| formula | symmetry | functional | remark | result |
|---|---|---|---|---|
| CuAgZnBr4 | P222, #16 | PET-OMat-S+D3(BJ) (machine-learned potential) | - | unit cell volume (7 atoms) 188.6 Å³ |
| HfTa3P4 | Pm-3m, #221 | DFT (PBEsol) | - | unit cell volume (Z = 1) 128.9 Å³; volume per atom 16.11 Å³ |
| chalcopyrite AIS | - | DFT (PBEsol) | - | unit cell volume 381.1 Å³; number of atoms in the cell 16; volume per atom 23.82 Å³ |
| MgY3N | R-3c | SevenNet-l3i5 (machine-learned potential) | doubtful | unit cell volume (hexagonal axes) 697.0 Å³; number of atoms in the cell 30; volume per atom 23.23 Å³ |
| Co2Ni3P3 | Pbam, #55 | r2SCAN meta-GGA | - | unit cell volume (16 atoms) 180.8 Å³ |
| Sc3NS3 | Pnma, #62 | HSE06 hybrid DFT | - | unit cell volume 494.2 Å³; number of atoms in the cell 28 |
| Cs4Rb2SbP | P-6m2, #187 | r2SCAN meta-GGA | - | unit cell volume (8 atoms) 391.7 Å³ |
| Cu2AsF | P21 | r²SCAN+rVV10 | - | unit cell volume (72 atoms) 984.2 Å³ |
| Ag4BC3 | P-6m2, #187 | DFT (PBEsol) | - | unit cell volume 103.4 Å³; number of formula units Z 1 |
| TaNi5 | C2/m, #12 | MACE-MPA-0 (machine-learned potential) | - | unit cell volume (12 atoms) 143.4 Å³ |
| Fe2AgGe | P-1, #2 | r2SCAN meta-GGA | - | unit cell volume (Z = 12) 687.4 Å³ |
| ordered Ge0.75Si0.25 | R-3m, #166 | rev-vdW-DF2 | - | unit cell volume (hexagonal axes, 24 atoms) 552.6 Å³; volume per atom 23.03 Å³ |
| TiO2 | Pnma | DFT-LDA | - | unit cell volume (12 atoms) 193.6 Å³ |
| Ba2AuIn | P21/m | r2SCAN meta-GGA | - | unit cell volume 300.6 Å³; number of atoms in the cell 8 |
| Sr3La2O6 | I4/mmm, #139 | SevenNet-0 (machine-learned potential) | - | unit cell volume 433.6 Å³; number of atoms in the cell 22; volume per atom 19.71 Å³ |
| MgPd2Cu | I4/mmm | r2SCAN meta-GGA | - | unit cell volume (16 atoms) 227.0 Å³ |
| chromium difluoride | P21/c, #14 | r2SCAN meta-GGA | - | unit cell volume (6 atoms) 78.24 Å³ |
| full-Heusler LiIrGa2 | - | DFT-LDA | - | unit cell volume 211.3 Å³; number of formula units Z 4; volume per atom 13.21 Å³ |
| MnCo3 | R-3m | GAM | - | unit cell volume (hexagonal axes) 433.5 Å³; number of formula units Z 9 |
| AsF3 | Cmcm | PET-OMat-S+D3(BJ) (machine-learned potential) | - | unit cell volume 230.5 Å³; number of atoms in the cell 16 |
| Mn2AlAs | P21, #4 | PET-OMat-S (machine-learned potential) | - | unit cell volume 107.5 Å³; number of formula units Z 2 |
| IrAsTe | Pmn21, #31 | optB88-vdW | - | unit cell volume (6 atoms) 130.4 Å³ |
| PbYO | P4/nmm, #129 | r2SCAN meta-GGA | - | unit cell volume 126.1 Å³; number of atoms in the cell 6; volume per atom 21.02 Å³ |
| MgTaCo4Ga2 | P4/mmm | r2SCAN meta-GGA | - | unit cell volume 100.0 Å³; number of atoms in the cell 8 |
| Ta2Nb5P7 | C2/m, #12 | DFT (PBEsol) | - | unit cell volume (28 atoms) 445.2 Å³; volume per atom 15.90 Å³ |
| TaMn | Pm-3m, #221 | r2SCAN meta-GGA | - | unit cell volume 28.33 Å³; number of atoms in the cell 2; volume per atom 14.16 Å³ |
| K3Zn2(OH)2F5 | C2, #5 | r2SCAN meta-GGA | - | unit cell volume 342.7 Å³; number of formula units Z 2; volume per atom 12.24 Å³ |
| InSiTe3 | R-3, #148 | HSE06 hybrid DFT | - | unit cell volume (hexagonal axes) 1024 Å³; number of atoms in the cell 30; volume per atom 34.12 Å³ |
| BaInP | Pnma, #62 | r²SCAN+rVV10 | - | unit cell volume 359.2 Å³; number of atoms in the cell 12 |
| TiIBr2 | Amm2, #38 | r²SCAN+U+rVV10 | - | unit cell volume (Z = 4) 514.9 Å³ |
| MgZnSe2 | P3m1, #156 | DFT (PBEsol) | - | unit cell volume 96.74 Å³; number of formula units Z 1 |
| CdLa2SiO6 | R-3, #148 | MACE-MPA-0 (machine-learned potential) | - | unit cell volume (hexagonal axes, 30 atoms) 379.5 Å³ |